Calculations on AlHf3N (Cmcm) with PBEsol + spin-orbit coupling yield a (1/ρ)(dρ/dT) at 300 K of 0.38 % per K, an electrical resistivity at 77 K of 4.5 μΩ-cm, a 300 K resistivity of a 8 nm line along the most conductive of the three axes of 20 μΩ-cm, a 300 K current-weighted mean free path of conduction electrons of 5.5 nm, a Drude scattering time τ at 300 K of 12 fs and an electronic contribution to the thermal conductivity at 300 K (Wiedemann–Franz law) of 25 W/m·K.
Calculations on In4Ag2Sr3 (C2/m) with r²SCAN yield a (1/ρ)(dρ/dT) at 300 K of 0.34 % per K, an electrical resistivity at 77 K of 8.0 μΩ-cm, a 300 K resistivity of a 8 nm line along the most conductive of the three axes of 44 μΩ-cm, a 300 K current-weighted mean free path of conduction electrons of 7.8 nm, a Drude scattering time τ at 300 K of 12 fs and an electronic contribution to the thermal conductivity at 300 K (Wiedemann–Franz law) of 19 W/m·K.
With r²SCAN, we obtain for Sc5SiSe4 (I4/m) a (1/ρ)(dρ/dT) at 300 K of 0.37 % per K, an electrical resistivity at 77 K of 3.6 μΩ-cm, a 300 K resistivity of a 8 nm line along the most conductive of the three axes of 31 μΩ-cm, a 300 K current-weighted mean free path of conduction electrons of 6.0 nm, a Drude scattering time τ at 300 K of 11 fs and an electronic contribution to the thermal conductivity at 300 K (Wiedemann–Franz law) of 26 W/m·K.